Computed values

Within the bands' velocities (r²SCAN, with PBEsol's spin-orbit correction), SrHgAl (Pnma) (spin-orbit: if heavy) is found to have a plasma energy ħω_p calculated with r2SCAN, including any SOC shift of 3.10 eV.